First-principles data

At the DFT-r2SCAN level, CsAgRhF₆ (P312) shows a ΔEf of -2.0 eV per atom.
At the DFT-HSE06 level, CaLa₂FeO₆ (C2/m) shows a high-frequency dielectric constant ε∞ of 4.91, a refractive index of 2.21, an optical birefringence of 0.173, a sub-bandgap reflectance of 0.143 and an electronic polarisability of 18.1 Å³ per formula unit.
At the DFT-r2SCAN level, SrAu2SnGe (P4/nmm) shows a number of electrons in occupied 4s states per Ge atom of 1.7, a Ge 4s-band center vs. EF (occupied states) of -8.74 eV, a number of electrons in occupied 4p states per Ge atom of 3.4 and a Ge 4p-band center vs. EF (occupied states) of -3.18 eV.
At the r2SCAN+rVV10 level, P4/mmm Sr2Nb5O9(001) on F-43m TaRuSb(110) (remark: this method failed a lab check: work of separation) shows an ideal work of separation (W_sep) of 1.58 J/m².
According to DFT-r2SCAN, the 99Ru Mössbauer spectrum of Sc4RuPd2In (R-3m) has a Ru isomer shift δ (vs. Ru metal) of 0.07 mm/s, a Ru quadrupole interaction eQV_zz of 0.33 mm/s, an EFG tensor eigenvalue Vzz for Ru of 4.21 ×10²¹ V/m² and a quadrupole asymmetry parameter for ruthenium of 0.00.
According to r2SCAN shifted to the HSE06 gap + spin-orbit coupling, LiAcOTe (P4/nmm) has a refractive index in the long-wavelength limit of 2.33, a high-frequency dielectric constant ε∞ of 5.41, a refractive index at 589 nm of 2.45, a long-wavelength refractive-index anisotropy of 0.053, a birefringence at 589 nm of 0.070 and a νd of 14.
According to r2SCAN with HSE06 band edges, an Al monovacancy in monoclinic GaAlO₃ has a luminescence band width at room temperature for capture of an electron by the defect with charge -2 of 0.71 eV.
At the r2SCAN+rVV10 level, K3AuSe2 (R-3c) shows a 11 component of the elastic stiffness tensor in Voigt notation of 29.6 GPa, a 12 component of the elastic stiffness tensor in Voigt notation of 15.8 GPa, a 13 component of the elastic stiffness tensor in Voigt notation of 14.3 GPa, a 33 component of the elastic stiffness tensor in Voigt notation of 40.0 GPa, a 44 component of the elastic stiffness tensor in Voigt notation of 8.7 GPa and a 14 component of the elastic stiffness tensor in Voigt notation of 0.3 GPa.
At the DFT-r2SCAN level, Sc3Ir (Cmcm) shows a charge-current spin polarization Pj (majority spin positive) of 0.00 %, a minimum plasma frequency over all directions of 1.72 eV, a largest plasma energy ħω_p along any direction of 3.31 eV, a ρλ product of 19.0 10⁻¹⁶ Ω m², a ρ0λ along the optimal transport axis of 11.7 10⁻¹⁶ Ω m² and a ρλ along the worst axis of 41.1 10⁻¹⁶ Ω m².
According to GW (G0W0 from r2SCAN), ordered Sc₂Te₀.₅Se₂.₅ (C2) has a calculated electronic band gap of 2.1 eV.
According to DFT-r2SCAN, LaScPt₂Al (I4̄m2) has a volume per atom of 21 A^3/atom.
According to DFT-r2SCAN, ordered Ta₁.₈Nb₀.₂O₅ (I4̄) has an electron density-of-states effective mass of 3.3 m0, a conduction-band effective DOS at room temperature of 1.5e+20 per cm³, an energy separation between the two lowest conduction bands of 0.00 eV, a hole effective mass of 14 m0, a hole density-of-states effective mass of 9.8 m0 and a Nv at room temperature of 7.7e+20 per cm³.
At the r2SCAN with HSE06 band edges level, a substitutional Li impurity at the Mg site in beta-dimagnesium silicide (growth conditions giving the lowest defect formation energy) shows a formation energy with the Fermi level at midgap of 0.21 eV.
According to DFT-r2SCAN, Ti₂Fe₄Al₃ (P3̄m1) (remark: metallic, and in good metals electrons carry most of the heat) has a B/G ratio of 1.51, a longitudinal wave speed cL of 7.13 km s⁻¹, a shear sound velocity of 4.23 km s⁻¹, an average acoustic velocity of 4.69 km s⁻¹, a characteristic Debye temperature Θ of 600 K and a minimum lattice thermal conductivity κ_min of 1.6 W m⁻¹ K⁻¹.
At the AM05 level, TiNi₇ (P6̄m2) (remark: doubtful: it includes the strain energy of another functional's geometry) shows a ΔEf of -0.2 eV per atom.
According to G0W0 from r2SCAN (with r2SCAN's spin-orbit coupling added), NaZn₂GaSe₄ (I4̄2m) has a calculated direct QP gap (G₀W₀+SOC) of 2.72 eV and a lowest direct bandgap relative to the fundamental bandgap (one-shot GW with spin-orbit interaction) of 0.00 eV.